Calculated properties

Within r2SCAN+U, Fe₅O₃F₇ in C2, No. 5 is found to have a unit-cell volume (Z = 4) of 689.4 Å³.

Within PET-OMAD-S (machine-learned potential), MoNbN in Pmn2₁, No. 31 is found to have a unit-cell volume of 74.77 Å³, a number of formula units Z of 2 and a volume per atom of 12.46 Å³.

Within r2SCAN, Ga₂PBi in P3m1, No. 156 is found to have a unit-cell volume of 103.0 Å³ and a number of formula units Z of 1.

Within r2SCAN, ZnLa₁₀Si₅ in Fmm2, No. 42 is found to have a unit-cell volume (Z = 4) of 1823 Å³ and a volume per atom of 28.48 Å³.

AuScSi in F4̄3m, No. 216 was studied in r2SCAN, where its unit-cell volume equals 233.3 Å³ and its number of formula units Z equals 4.

Within HSE06+D3, Sc₂H₂ClBr₃ in P3m1, No. 156 is found to have a unit-cell volume (8 atoms) of 152.7 Å³.

Within r2SCAN, Mo₂ZrN₃ in P4/nmm, No. 129 is found to have a unit-cell volume of 128.1 Å³ and a number of formula units Z of 2.

NbTaMnO₆ in P4₂nm, No. 102 was studied in r2SCAN+U, where its unit-cell volume equals 212.6 Å³ and its number of atoms in the cell equals 18.